DFT results

| crystal | symmetry | system | method | cleavage energy [J m⁻²] |
|---|---|---|---|---|
| WMo₂S₆ | Cm | 2D slab, 1 monolayer | PBE+D3(BJ) | 0.53 |
| ordered GaSe₀.₅S₀.₅ | P6₃mc | 2D slab, 1 monolayer | PET-OMat-S+D3(BJ) (machine-learned potential) | 0.30 |
| 1T-TaS2 | P-3m1 | sheet, 5 layers | rVV10 | 0.49 |
| Ta2PdSe6 | C2/m | sheet, 2 layers | PBE+D3(BJ) | 0.55 |
| boron nitride | P-6m2 | 2D slab, 3 layers thick | LDA | 0.16 |
| BiSb3Se2Te4 | Cm | sheet, 2 layers | PBE+D3(BJ) | 0.45 |
| ZrSnS4 | P2/m | sheet, 2 layers | optB88-vdW | 0.42 |
| NbWSe₃S | Cm | 2D slab, 1 monolayer | PBE+D3(BJ) | 0.62 |
| MoPBr | R3m | 2D slab, 2 layers thick | PBE+D3(BJ) | 1.12 |
| beta-GaS | P63/mmc | sheet, 3 layers | LDA | 0.14 |
| W2S3Te | Pmc21 | sheet, 1 layer | r2SCAN+rVV10 | 0.37 |
| germanane (germanium monohydride) | P-3m1 | 2D slab, 2 layers thick | rev-vdW-DF2 | 0.17 |